Simulation summary

PbY2CdO6 in No. 146 / r2SCAN meta-GGA / energy above hull 38 meV/atom / cohesive energy 5.38 eV/atom / density 6.86 g/cm³ / formation energy with spin-orbit coupling -2.438 eV/atom
Na3SbS4 in No. 217 / r2SCAN meta-GGA / energy above hull 5 meV/atom / cohesive energy 3.13 eV/atom / density 2.87 g/cm³ / formation energy with spin-orbit coupling -0.933 eV/atom
epidote (Ca2FeAl2Si3O12(OH)) / r2SCAN+U / energy above hull 0.0 meV/atom / density 3.48 g/cm³; vs experiment: density = 3.44 g/cm³ (epidote)
NpTaO6 in No. 12 / r2SCAN meta-GGA / energy above hull 128 meV/atom / cohesive energy 6.39 eV/atom / density 7.12 g/cm³ / formation energy with spin-orbit coupling -2.772 eV/atom